Computed values

Crystal, Symmetry, Theory, Result
C10H10O2S2, C2/c, r²SCAN+rVV10, elastic constant (C11) 54.0 GPa; elastic constant (C12) 4.8 GPa; elastic constant (C13) 7.5 GPa; elastic constant (C22) 14.1 GPa; elastic constant (C23) 9.8 GPa; elastic constant (C33) 17.7 GPa
AuO8P2Ru, #2, r2SCAN, elastic constant (C24) -25.1 GPa; elastic constant (C25) -16.8 GPa; elastic constant (C26) -9.4 GPa; elastic constant (C34) -20.9 GPa; elastic constant (C35) -32.5 GPa; elastic constant (C36) -5.1 GPa
Ba3IrKO6, #167, r2SCAN, elastic constant (C11) 135 GPa; elastic constant (C12) 63.6 GPa; elastic constant (C13) 47.6 GPa; elastic constant (C33) 137 GPa; elastic constant (C44) 39.5 GPa; elastic constant (C14) -3.2 GPa
C5H6N10O, #2, r²SCAN+rVV10, elastic constant (C44) 21.0 GPa; elastic constant (C55) 9.8 GPa; elastic constant (C66) 10.8 GPa; elastic constant (C14) -2.4 GPa; elastic constant (C15) 2.9 GPa; elastic constant (C16) 4.7 GPa
Ca3In4Mg2, #12, r2SCAN, elastic constant (C11) 65.3 GPa; elastic constant (C12) 23.9 GPa; elastic constant (C13) 21.2 GPa; elastic constant (C22) 94.0 GPa; elastic constant (C23) 17.6 GPa; elastic constant (C33) 76.1 GPa
orthorhombic samarium cobaltite, -, r²SCAN+U, elastic constant (C11) 272 GPa; elastic constant (C12) 115 GPa; elastic constant (C13) 178 GPa; elastic constant (C22) 404 GPa; elastic constant (C23) 146 GPa; elastic constant (C33) 341 GPa
Ga4SiO8, C2/m, r2SCAN, elastic constant (C46) -0.8 GPa